Calculations on Ti<sub>3</sub>NiIr<sub>2</sub>GaAl<sub>2</sub> (#38) with r²SCAN yield a states at the Fermi level of 0.17 per eV per atom.
Calculations on Ti2Cu2Zn (Cmmm) with r²SCAN yield a states at the Fermi level of 0.63 per eV per atom.
Calculations on SrMg<sub>9</sub>Cu<sub>3</sub> (#12) with r²SCAN yield a states at the Fermi level of 0.45 per eV per atom.
With r²SCAN, we obtain for La6ZnAl5 (Cmmm) a states at the Fermi level of 0.57 per eV per atom.
Calculations on Fe<sub>2</sub>Sb<sub>3</sub>Te (#6) with r²SCAN yield a states at the Fermi level of 0.29 per eV per atom.
With r²SCAN, we obtain for EuRu<sub>4</sub>B<sub>4</sub> (#142) a states at the Fermi level of 0.88 per eV per atom.
Calculations on Tb<sub>2</sub>Ni<sub>2</sub>In (#65) with r²SCAN yield a states at the Fermi level of 0.53 per eV per atom.
Calculations on SrLa<sub>5</sub>Au<sub>6</sub> (#65) with r²SCAN yield a states at the Fermi level of 0.75 per eV per atom.
Calculations on YRu<sub>2</sub>Ga<sub>2</sub>C (#123) with r²SCAN yield a states at the Fermi level of 0.51 per eV per atom.
With r²SCAN, we obtain for FrZn<sub>2</sub>F<sub>6</sub> (#162) a states at the Fermi level of 0.48 per eV per atom.
Calculations on RuRhPt (#44) with r²SCAN yield a states at the Fermi level of 1.06 per eV per atom.
Calculations on Ta<sub>7</sub>Nb<sub>2</sub>Rh<sub>2</sub> (#2) with r²SCAN yield a states at the Fermi level of 0.75 per eV per atom.
With r²SCAN, we obtain for BaPdIn<sub>5</sub> (#123) a states at the Fermi level of 0.39 per eV per atom.
With r²SCAN, we obtain for Mg3GaSn2 (Cmmm) a states at the Fermi level of 0.33 per eV per atom.
With r²SCAN, we obtain for Hf<sub>3</sub>Fe<sub>4</sub>Ge<sub>2</sub>Si<sub>2</sub> (#71) a states at the Fermi level of 0.49 per eV per atom.
Calculations on LuNbOs<sub>2</sub> (#123) with r²SCAN yield a states at the Fermi level of 0.18 per eV per atom.
With r²SCAN, we obtain for Co<sub>2</sub>NiRh<sub>5</sub> (#139) a states at the Fermi level of 0.86 per eV per atom.
Calculations on Nb<sub>4</sub>Mo<sub>3</sub>Re (#47) with r²SCAN yield a states at the Fermi level of 0.53 per eV per atom.
Calculations on Ce2Ni5C3 (P4/mbm) with r²SCAN yield a states at the Fermi level of 0.72 per eV per atom.
With r²SCAN, we obtain for MnNiCu<sub>2</sub> (#139) a states at the Fermi level of 0.38 per eV per atom.
With r²SCAN, we obtain for BaCa<sub>2</sub>Mg (#99) a states at the Fermi level of 0.92 per eV per atom.
With r²SCAN, we obtain for ScPd2Al (P4/mmm) a states at the Fermi level of 0.48 per eV per atom.
With r²SCAN, we obtain for Sr<sub>5</sub>Pd<sub>2</sub>Ga (#140) a states at the Fermi level of 0.33 per eV per atom.
With r²SCAN, we obtain for SrRh<sub>2</sub>GeAs (#107) a states at the Fermi level of 0.52 per eV per atom.
With r2SCAN+rVV10, we obtain for 2H-niobium diselenide a states at the Fermi level of 0.28 per eV per atom.
With r2SCAN+rVV10, we obtain for FrRb<sub>2</sub>As (#63) a states at the Fermi level of 0.12 per eV per atom.
Calculations on Rb<sub>6</sub>Ag<sub>2</sub>O (#186) with r²SCAN yield a states at the Fermi level of 0.40 per eV per atom.
With r2SCAN+rVV10, we obtain for K<sub>3</sub>Ce<sub>3</sub>TiSe<sub>8</sub> (#166) a states at the Fermi level of 0.44 per eV per atom.
Calculations on Ru<sub>2</sub>GaSn (#123) with r²SCAN yield a states at the Fermi level of 0.35 per eV per atom.
Calculations on BiTh2N2 (I4/mmm) with r²SCAN yield a states at the Fermi level of 0.16 per eV per atom.
With r²SCAN, we obtain for CaMg<sub>5</sub>Pd<sub>6</sub> (#10) a states at the Fermi level of 0.33 per eV per atom.
Calculations on Hf2BSe (R-3m) with r²SCAN yield a states at the Fermi level of 0.29 per eV per atom.